Al$_{26}$Pt$_9$Li$_{12}$Si [P-3m1] was studied in BEEF-vdW, where its volume of the unit cell (Z = 1) equals 694.6 Å³. SnNbMn$_2$ [Fm-3m] was studied in r2SCAN, where its volume of the conventional unit cell (16 atoms) equals 265.3 Å³ and its volume per atom equals 16.58 Å³. Within PBEsol, Hf$_6$P$_2$As [P-62m] is found to have a cell volume V (9 atoms) of 160.7 Å³ and a volume per atom of 17.85 Å³. Within r2SCAN, TaSiAs [P4/nmm] is found to have a volume of the conventional unit cell (Z = 2) of 96.48 Å³ and a volume per atom of 16.08 Å³.